Simulation summary

Mg2MnHf3Ir6 (Immm)
functional: r2SCAN+rVV10
remark: another spin order may be lower
net moment per formula unit: 4.98 μB

AgCl3 (P-421m)
functional: GGA-PBE
magnetic moment: 0.00 μB per formula unit

Sc4C3 (Cmmm)
functional: r2SCAN+rVV10
remark: the magnetic order is undecided
magnetic moment per formula unit: 0.75 μB

NpNi2Ge2 (I4/mmm)
functional: PBEsol+SOC
total spin moment: 0.00 μB/formula unit